DFT results

According to DFT-r2SCAN, rhombohedral Ag4MgO6 (space group R-3m) (remark: has imaginary modes; may be too low, without LO-TO splitting) has a highest phonon frequency ω_max of 584 cm-1.